Simulation summary

According to r2SCAN, orthorhombic NiPd14Pt in Amm2 has a nickel 3d density of states at the Fermi energy per eV per nickel atom of 0.92, a palladium 4d density of states at the Fermi energy per eV per palladium atom of 1.10 and a platinum 5d density of states at the Fermi energy per eV per platinum atom of 1.10.